At the DFT-HSE06 level, In4SbTe3 (I4/mmm) shows an electronic density of states near the Fermi level (within about 0.4 eV) of 0.310 states/eV per atom.
At the DFT-r2SCAN level, ZrAl₂ (P6/mmm) shows an electronic density of states near the Fermi level (within about 0.4 eV) of 0.404 states/eV per atom and a highest Γ-point phonon frequency of the simulation cell of 432.0 cm^-1.
According to HSE06+D3(BJ), WMo₂TiSe₈ (P3m1) (+2.4% uniaxial strain parallel to [112̄0]) has an electronic density of states near the Fermi level (within about 0.4 eV) of 0.084 states/eV per atom, a strain-induced change in total energy of 5.986 meV per atom and a uniaxial stress (+ tensile, − compressive) of 4.068 GPa.
At the DFT-PBEsol level, Ba₂SrCa₃Mg₆ (C2/m) shows an electronic density of states near the Fermi level (within about 0.4 eV) of 0.880 states/eV per atom, a Hill shear modulus of 11.94 GPa, a Young's modulus E in the Hill approximation of 30.15 GPa, a highest Γ-point phonon frequency of the simulation cell of 185.9 cm^-1, a mixing energy relative to BaCaMg₂ and SrCaMg₂ in the P4/mmm structure of 0.797 meV per atom and a VRH Poisson's ratio of 0.263.
At the MVS level, a Pd dopant on a Co site in TiCoNiZn (F4̄3m) (1/8 substitution) shows an electronic density of states near the Fermi level (within about 0.4 eV) of 0.581 states/eV per atom and a spin polarization near the Fermi level of 17.67 %.
At the optPBE-vdW level, C3Ge12Si (R3m) shows an electronic density of states near the Fermi level (within about 0.4 eV) of 0.101 states/eV per atom.
At the OFR2 level, a neutral vanadium-on-Sn antisite in V₃Sn (P4/mmm) (calculated in a cell of 32 atoms) shows an electronic density of states near the Fermi level (within about 0.4 eV) of 0.987 states/eV per atom.
At the DFT-r2SCAN level, an Al dopant on a Zn site (site 3 of 3) in Sr₄PdZn₃ (Pmm2) (1/12 substitution) shows an electronic density of states near the Fermi level (within about 0.4 eV) of 0.662 states/eV per atom.
According to DFT-PBEsol, HfGe (Pnma) has an electronic density of states near the Fermi level (within about 0.4 eV) of 0.276 states/eV per atom and a highest Γ-point phonon frequency of the simulation cell of 249.0 cm^-1.
At the DFT-r2SCAN level, a neutral Co vacancy defect in FeCo₂PtNi₄ (P4mm) (calculated in a cell of 32 atoms) shows an electronic density of states near the Fermi level (within about 0.4 eV) of 0.834 states/eV per atom, a spin polarization near the Fermi level of -63.07 %, a total magnetization of the cell of 38.42 Bohr magnetons and a largest local magnetic moment (spin contribution) of 3.163 Bohr magnetons.
According to r²SCAN+rVV10, Ga₇Ge₅ (Cm) has an electronic density of states near the Fermi level (within about 0.4 eV) of 0.416 states/eV per atom.
At the DFT-PBEsol level, a Ti dopant on a Sc site in Sc₃Ir₂CoSn₃ (P6̄2m) (1/9 substitution) shows an electronic density of states near the Fermi level (within about 0.4 eV) of 0.562 states/eV per atom, a total magnetization of the cell of 0.000 Bohr magnetons and a largest local magnetic moment (spin contribution) of 0.000 Bohr magnetons.
At the DFT-r2SCAN level, a neutral Pt vacancy defect (site 3 of 4) in Mg₂Pt₉Ga (P4/mmm) (calculated in a cell of 24 atoms) shows an electronic density of states near the Fermi level (within about 0.4 eV) of 0.708 states/eV per atom.
According to DFT-PBEsol, HfZrFe₇ (Cm) (1/1 SL) has an electronic density of states near the Fermi level (within about 0.4 eV) of 1.052 states/eV per atom, a spin polarization near the Fermi level of -20.66 % and a largest local magnetic moment (spin contribution) of 2.126 Bohr magnetons.
At the DFT-HSE06 level, HfZr₆In (Amm2) (+0.8% uniaxial strain parallel to [001]) shows an electronic density of states near the Fermi level (within about 0.4 eV) of 0.936 states/eV per atom, a strain-induced change in total energy of 0.595 meV per atom and a uniaxial stress (+ tensile, − compressive) of 0.912 GPa.
According to r²SCAN+rVV10, SrRu₂GeAs (I4mm) has an electronic density of states near the Fermi level (within about 0.4 eV) of 0.466 states/eV per atom.